Calculated properties

Ag2Cd3Sn [No. 12] / optB88-vdW / density of states within about 0.2 eV of the Fermi level: 0.329 states/eV per atom
HfS3Zr [No. 12], +2.4% [100] uniaxial strain / MS1 / density of states within about 0.2 eV of the Fermi level: 0.450 states/eV per atom
CaCu2Mg2 [No. 12], (001) slab, 10.0 Å thick film / r2SCAN+D3(BJ) / density of states within about 0.2 eV of the Fermi level: 0.426 states/eV per atom
ZrSn2Se6 [R-3], on the lattice of TiSn2Se6 / DFT (LDA) / density of states within about 0.2 eV of the Fermi level: 0.352 states/eV per atom
InLaZn4 [No. 65] / DFT-HSE06 / density of states within about 0.2 eV of the Fermi level: 0.232 states/eV per atom / shear modulus (Hill average): 44.00 GPa / Young's modulus (Hill average): 108.7 GPa / Poisson's ratio (Hill average): 0.236 / longitudinal speed of sound in a polycrystal: 4.214 km/s / transverse speed of sound in a polycrystal: 2.479 km/s
ordered Mg0.5Zn0.5S0.5Se0.5 [No. 10], under 9 GPa / vdW-DF-cx / density of states within about 0.2 eV of the Fermi level: 0.163 states/eV per atom
MgPtV6 [No. 200] / DFT-PBEsol / density of states within about 0.2 eV of the Fermi level: 1.291 states/eV per atom / shear modulus (Hill average): 74.86 GPa / Young's modulus (Hill average): 198.2 GPa / elastic constant C11: 323.6 GPa / elastic constant C12: 119.0 GPa / elastic constant C44: 60.63 GPa
AgSn3 [No. 123] / DFT-PBEsol / density of states within about 0.2 eV of the Fermi level: 0.451 states/eV per atom / shear modulus (Hill average): 7.49 GPa / Young's modulus (Hill average): 21.56 GPa / elastic constant C13: 58.24 GPa / Drude plasma energy (mean over directions): 8.621 eV / resistivity times mean free path, ρλ (mean over directions): 8.431 10⁻¹⁶ Ω m²
Au2CdGeS4 [No. 38] / BEEF-vdW / density of states within about 0.2 eV of the Fermi level: 0.339 states/eV per atom
CuPt5 [No. 65], same cell size and shape as Pt5Au / rVV10 / density of states within about 0.2 eV of the Fermi level: 1.117 states/eV per atom
HgPb4Se4Te [No. 107] / DFT-r2SCAN / density of states within about 0.2 eV of the Fermi level: 0.061 states/eV per atom
RhTi7 [No. 71], (100) slab, 7.7 Å thick film / vdW-DF2 / density of states within about 0.2 eV of the Fermi level: 1.531 states/eV per atom
InSSc2 [No. 166], +3% [1-100] uniaxial strain, lateral dimensions fixed / DFT-HSE06 / density of states within about 0.2 eV of the Fermi level: 0.376 states/eV per atom / mean Fermi velocity: 4.793 10⁵ m/s / energy relative to the unstrained cell: 7.859 meV/atom / uniaxial stress, positive in tension: 3.986 GPa
ordered Sn0.5Ge0.5Te, ultrathin sheet, 2L, θ = 180°, Sn atop Ge / mTASK / density of states within about 0.2 eV of the Fermi level: 0.164 states/eV per atom
InMgPt [No. 107], (100) slab, 13.9 Å thick film / DFT-r2SCAN / density of states within about 0.2 eV of the Fermi level: 0.245 states/eV per atom
GeOTi2 [No. 160] / N12 / density of states within about 0.2 eV of the Fermi level: 0.650 states/eV per atom / mean Fermi velocity: 2.560 10⁵ m/s
C2TaZr [No. 59], same cell size and shape as TaNbC2 / AM05 / density of states within about 0.2 eV of the Fermi level: 0.264 states/eV per atom
CRe2Si2Y2 [No. 12], under 6 GPa / DFT-PBEsol / density of states within about 0.2 eV of the Fermi level: 0.523 states/eV per atom
SbSc5Te4 [No. 87], (100) slab, 9.2 Å thick film / DFT-PBEsol / density of states within about 0.2 eV of the Fermi level: 0.680 states/eV per atom
Ti2ZrSe5Te [P3m1] / r2SCAN+rVV10 / density of states within about 0.2 eV of the Fermi level: 0.214 states/eV per atom
Ba2Cu2In [No. 71], same cell size and shape as Ba2Ag2In / r2SCAN+SOC / density of states within about 0.2 eV of the Fermi level: 0.717 states/eV per atom
CoHf4Zr [No. 123], +2.4% [001] uniaxial strain / HSE12 / density of states within about 0.2 eV of the Fermi level: 0.656 states/eV per atom
ordered Hf0.5Zr0.25Ti0.25N [No. 47] / TM / density of states within about 0.2 eV of the Fermi level: 0.361 states/eV per atom
Al3Y2 [No. 63], same cell size and shape as Y2Ga3 / DFT-HSE06 / density of states within about 0.2 eV of the Fermi level: 0.488 states/eV per atom